r²SCAN+rVV10 predicts that C12H8Ag2FeN8 (C2/c) has a distance to the next valence band of 0.00 eV.